Computed values

Calculations on tetragonal Pb2Bi2O4Se (space group #139) (orbitals: Bi O Pb Se) with r²SCAN+rVV10 yield a monolayer VBM Pb(p) fraction of 0.00 %, a Se s-projected share of the highest occupied states of the isolated monolayer of 0.00 %, a monolayer VBM Se(p) fraction of 98 %, a Bi s contribution to the monolayer conduction band minimum of 4 %, a Bi p-orbital character of the CBM in the freestanding monolayer of 65 % and an O s contribution to the monolayer conduction band minimum of 10 %.